Compound  Space group  Method  Remark  Result
BiAlTeO6  P6322  HSE  -  unit cell volume 224.1 Å³; number of atoms in the cell 18; volume per atom 12.45 Å³
HfZrC2  P4/mmm  GGA-PBE  -  unit cell volume 51.24 Å³; number of formula units Z 1; volume per atom 12.81 Å³
Ti2PtPdCu2Al2  P-4m2  SevenNet-0 (machine-learned potential)  doubtful: it relaxed to a cell whose proportions differ from the given one's by over 8%  unit cell volume 115.1 Å³; number of atoms in the cell 8; volume per atom 14.39 Å³
In2TeMoO8  Cmmm  r²SCAN+D3(BJ)-ATM  -  unit cell volume 293.4 Å³; number of formula units Z 2
NiInSn  F-43m  r²SCAN  -  unit cell volume (Z = 4) 234.6 Å³
alpha-silver gallium oxide  -  PET-OMAD-S+D3(BJ) (machine-learned potential)  -  unit cell volume (hexagonal axes, 12 atoms) 140.1 Å³
Au5Cu4  I4/mmm  GGA-PBEsol  -  unit cell volume (18 atoms) 263.0 Å³; volume per atom 14.61 Å³
KCrAs2O7  C2  SevenNet-0 (machine-learned potential)  -  unit cell volume (Z = 2) 404.6 Å³; volume per atom 18.39 Å³
PtPd3  P-6m2  optB88-vdW  -  unit cell volume 61.76 Å³; number of formula units Z 1
ScHfO2  P-3m1  r²SCAN  -  unit cell volume 101.9 Å³; number of atoms in the cell 8
C4Si  R3m  GGA-PBEsol  -  unit cell volume (hexagonal axes) 225.9 Å³; number of atoms in the cell 30
Sr2HfSnO6  P4/mbm  SevenNet-l3i5+D3(BJ) (machine-learned potential)  -  unit cell volume 271.9 Å³; number of atoms in the cell 20; volume per atom 13.59 Å³
AgTi3Se6  R-3  r²SCAN  -  unit cell volume (hexagonal axes, Z = 3) 669.6 Å³
InAl2NSb2  Imm2  r²SCAN  -  unit cell volume 280.9 Å³; number of atoms in the cell 12
Ti3Ir2B2  Cmmm  r²SCAN  -  unit cell volume (Z = 2) 169.8 Å³
cesium triiodide  Pnma  GGA-PBEsol  -  unit cell volume (Z = 4) 743.8 Å³; volume per atom 46.48 Å³
K3Y2PaTe6  C2/m  r²SCAN+rVV10  -  unit cell volume 847.7 Å³; number of formula units Z 2
K6Ni5Mn6O21(O2)  P1  r²SCAN+U  -  unit cell volume 507.2 Å³; number of formula units Z 1; volume per atom 12.68 Å³
NbNiB  Pnma  r²SCAN  -  unit cell volume 131.3 Å³; number of atoms in the cell 12
WMo3Te8  Imm2  rev-vdW-DF2  -  unit cell volume 609.0 Å³; number of atoms in the cell 24
BiAsS3  Pmc21  r²SCAN+rVV10  -  unit cell volume (20 atoms) 474.8 Å³
MnP-type platinum monogermanide  -  mBEEF  -  unit cell volume 126.8 Å³; number of atoms in the cell 8; volume per atom 15.84 Å³
LaGaI  P-3m1  r²SCAN+rVV10  -  unit cell volume 193.5 Å³; number of atoms in the cell 6
delafossite InAgO2  R-3m  CHGNet 0.3.0 (machine-learned potential)  -  unit cell volume (hexagonal axes) 185.8 Å³; number of atoms in the cell 12
ReMo2Mn  F-43m  MS2  not the ground state  unit cell volume 231.3 Å³; number of formula units Z 4
Sc3Au2  P4/mbm  r²SCAN  -  unit cell volume 208.4 Å³; number of atoms in the cell 10
Li4Y3LuPt4Ge4  P-43m  GGA-PBEsol  -  unit cell volume (16 atoms) 266.0 Å³; volume per atom 16.63 Å³
Ta2Cr3Mn  R-3m  r²SCAN  -  unit cell volume (hexagonal axes, 18 atoms) 246.1 Å³; volume per atom 13.67 Å³
Sr2Ti2As2OF2  I4/mmm  GGA-PBEsol  -  unit cell volume (18 atoms) 311.2 Å³; volume per atom 17.29 Å³
Cs2PdC2  P-3m1  DFT-LDA  -  unit cell volume (5 atoms) 133.5 Å³
TaIrGa  P-62m  r²SCAN  -  unit cell volume 138.7 Å³; number of atoms in the cell 9
aluminum phosphide  R-3m  SevenNet-0 (machine-learned potential)  -  unit cell volume (hexagonal axes, 12 atoms) 259.9 Å³; volume per atom 21.66 Å³